Calculated properties

Zr₂HfCa₃N₆ in #12, V_N, atomic position 4i: 0.17, 0, 0.06 | r2SCAN with HSE06 band edges (remark: further charges may be stable) | ε(+3/+2) − Ev 0.38 eV | Ec − ε(+3/+2) 1.03 eV
C7H8ClNO3S in Cc | r2SCAN+rVV10 | zz component of the N electric-field-gradient tensor in its principal axis system 3.33 ×10²¹ V/m² | asymmetry parameter η of the N EFG tensor 0.19 | absolute value of eQV_zz/h at the nitrogen nucleus 1.64 MHz | highest nuclear quadrupole resonance frequency of nitrogen 1.31 MHz | zz component of the S electric-field-gradient tensor in its principal axis system 1.11 ×10²¹ V/m² | asymmetry parameter η of the S EFG tensor 0.21
ordered ScMg₀.₅Zn₂.₅ in #38 | r2SCAN | shear modulus G 40.2 GPa | modulus of elasticity in tension 103 GPa | lateral contraction ratio ν 0.28 | crystal density 5.40 g/cm^3 | bulk modulus of elasticity 78.3 GPa | universal elastic anisotropy (AU) 0.72
BSe in Fmm2 | r2SCAN+rVV10 | formation energy -0.2 eV atom⁻¹